spinel ZIS by r2SCAN meta-GGA => band edge's slope at 300 K (conduction edge at a fixed lattice) -0.15 meV/K, band edge's zero point shift (conduction edge at a fixed lattice) -44 meV, band edge's shift at 300 K (conduction edge at a fixed lattice) -74 meV
tetragonal Bi2Ni4Zr3Sb2 in I-42m, mobile electrons by HSE06 with spin–orbit coupling => highest power factor over relaxation time (with a coefficient of at least 100 microvolt per K, 300 K) 9.3 ×10¹⁰ W/(m K² s)
trigonal Ge3TeSe2 in P3m1, mobile electrons by HSE06 with spin–orbit coupling => Seebeck coefficient at 300 K (doping 1e+18 per cm³) -422 μV/K, Seebeck coefficient at 300 K (doping 1e+19 per cm³) -227 μV/K, Seebeck coefficient at 300 K (doping 1e+20 per cm³) -71 μV/K, Seebeck coefficient at 300 K (doping 1e+21 per cm³) -36 μV/K
tetragonal Ni4W in I4/m, uniaxial strain ε = +2.4% along [110] by r2SCAN meta-GGA => lowest optical phonon at the zone centre (negative if imaginary) 176.6 cm⁻¹
Sc2NbSiO7 in Cm by r2SCAN meta-GGA => lowest optical phonon at the zone centre (negative if imaginary) 117.4 cm⁻¹
orthorhombic InAuMg4 in Pmmm by r2SCAN meta-GGA => resistivity times mean free path along worst axis 14.7 ×10⁻¹⁶ Ω m²
monoclinic Au2MgF8 in P21/c, Ag(Mg), site fraction 1/4 by HSE06 hybrid DFT => calculated gap between filled and empty levels 2.234 eV, net spin moment of the cell 1 μB, largest spin moment on one atom 0.663 μB
tetragonal Ni2Ba2RbF11 in I4/mmm by r2SCAN+U => mean Bader basin volume (Rb) 28.0 Å³, mean Bader basin volume (Ba) 22.1 Å³, mean Bader basin volume (Ni) 7.0 Å³, mean Bader basin volume (F) 14.4 Å³
monoclinic V3CuO9 in C2/c, (100) slab by r2SCAN meta-GGA => adsorption energy of H2O on a metal or metalloid ion -0.90 eV, adsorption energy of NH3 on a metal or metalloid ion -1.37 eV, adsorption energy of H2O on a metal or metalloid ion less that of NH3 0.47 eV
C14H12O10Pb2S2 in P21/c by r2SCAN+rVV10 => electrons per atom (filled shells, C 2p) 2.8, band centre from the valence band top (filled shells, C 2p) -4.65 eV, electrons per atom (filled shells, O 2p) 4.8, band centre from the valence band top (filled shells, O 2p) -3.27 eV, electrons per atom (filled shells, S 3p) 1.5, band centre from the valence band top (filled shells, S 3p) -6.88 eV
Cu2GeSe2Te in Imm2 by r2SCAN meta-GGA => lowest optical phonon at the zone centre (negative if imaginary) 53.17 cm⁻¹, mean lattice thermal conductivity at 300 K 5.805 W/(m K), mean lattice thermal conductivity at 300 K with a single isotope of each element 5.884 W/(m K)
triclinic S4I2O15 in P1 by HSE06 hybrid DFT => calculated least direct gap 3.87 eV, calculated band gap with spin-orbit coupling 3.75 eV, calculated least direct gap with spin-orbit coupling 3.89 eV
YZr2NiCu2Al3 in Amm2 by r2SCAN meta-GGA => permittivity at 633 nm (ε1) 0.73, permittivity at 633 nm (ε2) 20
tetragonal Zn2CdMg2S5 in I-4m2, 600 K by r2SCAN meta-GGA => frequency below which heat is carried in 100 nm grains (50%) 66 cm-1, frequency below which heat is carried in 100 nm grains (90%) 153 cm-1
cubic ZnPdNiSc in F-43m by r2SCAN meta-GGA (remark: metallic, and in good metals electrons carry most of the heat) => bulk over shear modulus 6.78, longitudinal sound speed 4.56 km/s, transverse sound speed 1.60 km/s, mean sound speed 1.82 km/s, Debye temperature 222 K, minimum lattice thermal conductivity 0.72 W/(m K)
tetragonal manganese gallate in I-4, 300 K by r2SCAN+U => median free path (heat carriers) 75 nm, median speed (heat carriers) 2.9 km/s, median lifetime (heat carriers) 22 ps
monoclinic Mg2Ge2As3P in C2, 300 K by r2SCAN meta-GGA => frequency below which heat is carried in 100 nm grains (50%) 65 cm-1, frequency below which heat is carried in 100 nm grains (90%) 140 cm-1
monoclinic La6C3F2 in C2/m by r2SCAN meta-GGA => shear modulus 33.9 GPa, Young's modulus 86.6 GPa, Poisson ratio 0.28, density 6.32 g/cm³, hydrostatic bulk modulus 63.8 GPa, universal anisotropy index 0.32
Y3ScAg6 in Amm2 by r2SCAN meta-GGA => formation energy -0.29 eV/atom
rhombohedral CrMn3Se6 in R3 by r2SCAN meta-GGA => formation energy -0.76 eV/atom
tetragonal Al3Pt4MgY2 in P-4m2 by r2SCAN meta-GGA => plasma frequency 4.34 eV, rms Fermi velocity 5.41 ×10⁵ m/s, resistivity times mean free path 14.6 ×10⁻¹⁶ Ω m², lowest plasma frequency 3.54 eV, highest plasma frequency 4.69 eV, resistivity times mean free path along best axis 12.1 ×10⁻¹⁶ Ω m²
monoclinic Ga2ScLa2 in C2/m by r2SCAN meta-GGA => states at the Fermi level per eV per atom of its element (La 5d) 0.71, states at the Fermi level per eV per atom of its element (La 4f) 0.074, states at the Fermi level per eV per atom of its element (Sc 3d) 0.57, states at the Fermi level per eV per atom of its element (Ga 4s) 0.019, states at the Fermi level per eV per atom of its element (Ga 4p) 0.46
orthorhombic ZnPd3 in Pmmn by r2SCAN meta-GGA => field gradient Vzz (Zn) 0.39 ×10²¹ V/m², field gradient's asymmetry (Zn) 0.07, quadrupole coupling size (Zn) 1.15 MHz, highest NQR line (Zn) 0.345 MHz
La2PdGe in P21/m by r2SCAN meta-GGA => field gradient Vzz (Pd) 15.9 ×10²¹ V/m², field gradient's asymmetry (Pd) 0.11, quadrupole coupling size (Pd) 254 MHz, highest NQR line (Pd) 75.9 MHz, field gradient Vzz (Ge) 3.28 ×10²¹ V/m², field gradient's asymmetry (Ge) 0.66
Ca2NiNbO6 in P21/m by HSE06 hybrid DFT => calculated band gap 0.22 eV
tetragonal Sn2AgZnSr in I-4m2 by HSE06 hybrid DFT (remark: doubtful: it includes the strain energy of another functional's geometry) => formation energy -0.38 eV/atom
orthorhombic Pt5BaGe2 in Immm by r2SCAN meta-GGA => formation energy -0.62 eV/atom
cubic Si(110) with a tetragonal Ca4As2O(001) overlayer, coincidence cell 2 by r2SCAN+rVV10 => work of separation 1.07 J/m², shortest distance across 2.44 Å, interface dipole -2.47 eV
YPdPtAg in Pmmm by r2SCAN meta-GGA => field gradient Vzz (Ag) -7.06 ×10²¹ V/m², field gradient's asymmetry (Ag) 0.46
inverse Heusler Fe2CoSi in F-43m by r2SCAN meta-GGA => shear modulus 112 GPa, Young's modulus 287 GPa, Poisson ratio 0.28, density 7.65 g/cm³, hydrostatic bulk modulus 218 GPa, universal anisotropy index 1.2
trigonal GeSi5 in P-3m1, uniaxial strain ε = +1% along [0001] by DFT-LDA => calculated smallest direct gap 0.994 eV
trigonal Co8MoNb2Ta in P3m1 by HISS (remark: doubtful: the cell isn't fully relaxed) => density of states within about 0.4 eV of the Fermi level 0.405 states/eV per atom, spin polarisation near the Fermi level -0.10 %, largest spin moment on one atom 2.179 μB